DFT results

Q: What does DFT (PBEsol) give for orthorhombic Bi₂SiO₅ (Cmc2₁)?
A: The volume of the unit cell (32 atoms) is 442.9 Å³.

Q: What does SevenNet-l3i5 (machine-learned potential) give for orthorhombic Ga₂GeO₅ (Cmcm)?
A: The volume of the unit cell is 356.8 Å³ and the number of formula units Z is 4.

Q: What does PBE+D3(BJ) give for monoclinic WMo₃Se₆Te₂ (Pm)?
A: The volume of the unit cell (12 atoms) is 251.3 Å³.

Task: estimate the MACE-MPA-0 (machine-learned potential) result for RbAgNa2SeS (Imm2).
Answer: volume of the unit cell (Z = 4) 640.5 Å³

Q: What does r²SCAN+rVV10 give for triclinic Te₂S₃Cl (P-1)?
A: The volume of the unit cell (12 atoms) is 326.2 Å³ and the volume per atom is 27.18 Å³.

Q: What does PET-OMat-S+D3(BJ) (machine-learned potential) give for TaNb2VO10 (Pm)?
A: The volume of the unit cell (Z = 1) is 193.8 Å³.

Task: estimate the HSE06 hybrid DFT result for rhombohedral InAl₄N₂As₃ (R3m).
Answer: volume of the unit cell (hexagonal axes) 554.5 Å³, number of atoms in the cell 30 and volume per atom 18.48 Å³

Task: estimate the r2SCAN meta-GGA result for CaCu5-type ThNi₅.
Answer: volume of the unit cell (6 atoms) 82.32 Å³

Task: estimate the r²SCAN+rVV10 result for monoclinic CrSeS (C2/m).
Answer: volume of the unit cell (12 atoms) 228.5 Å³

Q: What does rVV10 give for monoclinic Si₄SOSe₆ (Cm)?
A: The volume of the unit cell is 629.4 Å³, the number of atoms in the cell is 24 and the volume per atom is 26.22 Å³.

Task: estimate the DFT (PBE) result for ScHgInC2 (P-4m2).
Answer: volume of the unit cell 90.92 Å³ and number of formula units Z 1

Task: estimate the r2SCAN meta-GGA result for rhombohedral Zr₄TlC₃Sb (R3m).
Answer: volume of the unit cell (hexagonal axes) 460.9 Å³ and number of atoms in the cell 27

Task: estimate the HSE06 hybrid DFT result for orthorhombic PbMgSe₂ (Pmc2₁).
Answer: volume of the unit cell 253.1 Å³ and number of atoms in the cell 8

Q: What does r2SCAN meta-GGA give for tetragonal TmTaGe (P4/nmm)?
A: The volume of the unit cell (Z = 2) is 122.2 Å³.

Task: estimate the r2SCAN meta-GGA result for tetragonal WPtCu (I4mm).
Answer: volume of the unit cell 85.18 Å³ and number of formula units Z 2

Q: What does DFT (PBE) give for wurtzite InN (P63mc)?
A: The volume of the unit cell (4 atoms) is 64.37 Å³.